{"formula": "Y6SiAs2Te3", "sg": "C2/m", "xc": "r2SCAN+rVV10", "real part ε1 of the complex permittivity for 633 nm light": 7.0, "imaginary permittivity ε″ at 633 nm": 7.0}